* CeY<sub>3</sub>Ru<sub>3</sub> (R3m): DFT-r2SCAN energy above hull (E<sub>hull</sub>) 18 meV/atom, E<sub>coh</sub> per atom 5.43 eV atom⁻¹, DOS(E<sub>F</sub>) 0.52 per eV per atom, γ<sub>bare</sub> 8.54 mJ/(mol K²), crystal density 7.69 g/cm³
* sodalite-type Ca<sub>4</sub>Al<sub>6</sub>O<sub>12</sub>S (I-43m): DFT-r2SCAN Cv (T = 50 K) 62 J/(mol K), Cv (T = 100 K) 166 J/(mol K), Cv (T = 200 K) 313 J/(mol K), Cv (T = 298 K) 402 J/(mol K), Cv (T = 600 K) 515 J/(mol K), Cv (T = 1000 K) 550 J/(mol K)
* Pt<sub>5</sub>ZnP (P4/mmm): DFT-r2SCAN lattice vibrational entropy at 50 K 37.1 J/(mol K), lattice vibrational entropy at 100 K 105.0 J/(mol K), lattice vibrational entropy at 200 K 203.7 J/(mol K), lattice vibrational entropy at 298 K 268.8 J/(mol K), lattice vibrational entropy at 600 K 387.8 J/(mol K), lattice vibrational entropy at 1000 K 476.0 J/(mol K)
* CuAg8 (Immm): DFT-r2SCAN energy above hull (E<sub>hull</sub>) 42 meV/atom, E<sub>coh</sub> per atom 2.94 eV atom⁻¹, DOS(E<sub>F</sub>) 0.26 per eV per atom, γ<sub>bare</sub> 5.58 mJ/(mol K²), crystal density 10.25 g/cm³
* Hf<sub>2</sub>Zr<sub>4</sub>C<sub>3</sub>P<sub>3</sub> (C2/c): DFT-r2SCAN energy above hull (E<sub>hull</sub>) 68 meV/atom, E<sub>coh</sub> per atom 6.95 eV atom⁻¹, DOS(E<sub>F</sub>) 0.41 per eV per atom, γ<sub>bare</sub> 11.5 mJ/(mol K²), crystal density 7.54 g/cm³, SOC-corrected formation energy -1.239 eV atom⁻¹
* Y<sub>5</sub>Zn<sub>2</sub>Te<sub>2</sub> (Cmce): r2SCAN+rVV10 energy above hull (E<sub>hull</sub>) 6 meV/atom, E<sub>coh</sub> per atom 4.23 eV atom⁻¹, DOS(E<sub>F</sub>) 0.63 per eV per atom, γ<sub>bare</sub> 13.32 mJ/(mol K²), crystal density 5.80 g/cm³, SOC-corrected formation energy -0.886 eV atom⁻¹
* Hf2Pd4Cu3 (C2/m): DFT-r2SCAN energy above hull (E<sub>hull</sub>) 74 meV/atom, E<sub>coh</sub> per atom 5.06 eV atom⁻¹, DOS(E<sub>F</sub>) 0.44 per eV per atom, γ<sub>bare</sub> 9.36 mJ/(mol K²), crystal density 12.05 g/cm³, SOC-corrected formation energy -0.529 eV atom⁻¹
* HfTa<sub>2</sub>VC<sub>3</sub> (R3m): PBEsol+DMFT Sommerfeld coefficient γ 19.964 mJ/(mol K²)
* ScSn2 (I41/amd): DFT-r2SCAN energy above hull (E<sub>hull</sub>) 0.0 meV/atom, E<sub>coh</sub> per atom 3.99 eV atom⁻¹, DOS(E<sub>F</sub>) 0.47 per eV per atom, γ<sub>bare</sub> 3.36 mJ/(mol K²), crystal density 6.64 g/cm³, SOC-corrected formation energy -0.473 eV atom⁻¹
* Nb<sub>3</sub>Ru<sub>2</sub>Ir (Cmmm): DFT-r2SCAN energy above hull (E<sub>hull</sub>) 107 meV/atom, E<sub>coh</sub> per atom 6.81 eV atom⁻¹, DOS(E<sub>F</sub>) 1.12 per eV per atom, γ<sub>bare</sub> 15.84 mJ/(mol K²), crystal density 11.76 g/cm³, SOC-corrected formation energy -0.307 eV atom⁻¹
* ordered InP<sub>0.8</sub>As<sub>0.2</sub> (I-4m2): DFT-r2SCAN frequency of the lowest Γ-point optical mode (negative values denote imaginary frequencies) 50.24 cm⁻¹, coefficient of linear expansion at 300 K averaged over the three principal axes 4.272 ppm/K, mode-averaged Grüneisen parameter at T = 300 K 0.589, isobaric heat capacity at 300 K 45.74 J/(mol K), entropy at 298.15 K 67.38 J/(mol K)
* Fe<sub>6</sub>IrPtAl<sub>8</sub> (I4/mmm): PBEsol+DMFT Sommerfeld coefficient γ 70.22 mJ/(mol K²)
* Gd<sub>5</sub>Sn<sub>3</sub> (P6<sub>3</sub>/mcm): DFT-r2SCAN energy above hull (E<sub>hull</sub>) 20 meV/atom, E<sub>coh</sub> per atom 4.56 eV atom⁻¹, DOS(E<sub>F</sub>) 0.29 per eV per atom, γ<sub>bare</sub> 5.52 mJ/(mol K²), crystal density 7.98 g/cm³, SOC-corrected formation energy -0.826 eV atom⁻¹
* Li2Mg2NiRhIn2 (P-4m2, #115): DFT-r2SCAN energy above hull (E<sub>hull</sub>) 5 meV/atom, E<sub>coh</sub> per atom 3.06 eV atom⁻¹, DOS(E<sub>F</sub>) 0.40 per eV per atom, γ<sub>bare</sub> 7.52 mJ/(mol K²), crystal density 5.91 g/cm³
* CaRh2Ga3 (P6/mmm): DFT-r2SCAN energy above hull (E<sub>hull</sub>) 6 meV/atom, E<sub>coh</sub> per atom 4.30 eV atom⁻¹, DOS(E<sub>F</sub>) 0.58 per eV per atom, γ<sub>bare</sub> 8.22 mJ/(mol K²), crystal density 7.33 g/cm³
* Sc3Au2In (P-3m1): DFT-r2SCAN energy above hull (E<sub>hull</sub>) 2 meV/atom, E<sub>coh</sub> per atom 4.32 eV atom⁻¹, DOS(E<sub>F</sub>) 0.64 per eV per atom, γ<sub>bare</sub> 9.00 mJ/(mol K²), crystal density 8.81 g/cm³, SOC-corrected formation energy -0.794 eV atom⁻¹
* Sc<sub>6</sub>Te<sub>3</sub>SeS<sub>2</sub> (C2/m): DFT-r2SCAN energy above hull (E<sub>hull</sub>) 51 meV/atom, E<sub>coh</sub> per atom 4.94 eV atom⁻¹, DOS(E<sub>F</sub>) 0.39 per eV per atom, γ<sub>bare</sub> 11.0 mJ/(mol K²), crystal density 5.05 g/cm³, SOC-corrected formation energy -1.654 eV atom⁻¹
* TiTaVRh (P4mm): DFT-r2SCAN energy above hull (E<sub>hull</sub>) 51 meV/atom, E<sub>coh</sub> per atom 6.11 eV atom⁻¹, DOS(E<sub>F</sub>) 0.53 per eV per atom, γ<sub>bare</sub> 4.96 mJ/(mol K²), crystal density 10.39 g/cm³, SOC-corrected formation energy -0.421 eV atom⁻¹
* NaCl-type ScSb: r2SCAN+rVV10 Cv (T = 50 K) 15.6 J/(mol K), Cv (T = 100 K) 33.4 J/(mol K), Cv (T = 200 K) 44.6 J/(mol K), Cv (T = 298 K) 47.4 J/(mol K), Cv (T = 600 K) 49.2 J/(mol K), Cv (T = 1000 K) 49.6 J/(mol K)
* MgGa<sub>2</sub>Te<sub>4</sub> (I-42m): r2SCAN+rVV10 Cv (T = 50 K) 73.5 J/(mol K), Cv (T = 100 K) 124.6 J/(mol K), Cv (T = 200 K) 158.2 J/(mol K), Cv (T = 298 K) 166.6 J/(mol K), Cv (T = 600 K) 172.9 J/(mol K), Cv (T = 1000 K) 173.6 J/(mol K)
* V2WGe2 (P4/mbm): PBEsol+DMFT Sommerfeld coefficient γ 11.935 mJ/(mol K²)
* ScRh<sub>2</sub>B<sub>2</sub> (I4/mmm): DFT-r2SCAN energy above hull (E<sub>hull</sub>) 39 meV/atom, E<sub>coh</sub> per atom 6.20 eV atom⁻¹, DOS(E<sub>F</sub>) 0.36 per eV per atom, γ<sub>bare</sub> 4.25 mJ/(mol K²), crystal density 7.57 g/cm³
* Sc2ZnCoGa4 (Amm2): PBEsol+DMFT Sommerfeld coefficient γ 8.104 mJ/(mol K²)
* ordered Mg<sub>0.5</sub>Hg<sub>0.5</sub>S (P3m1): DFT-r2SCAN lattice vibrational entropy at 50 K 13.8 J/(mol K), lattice vibrational entropy at 100 K 28.2 J/(mol K), lattice vibrational entropy at 200 K 52.2 J/(mol K), lattice vibrational entropy at 298 K 69.6 J/(mol K), lattice vibrational entropy at 600 K 102.8 J/(mol K), lattice vibrational entropy at 1000 K 127.8 J/(mol K)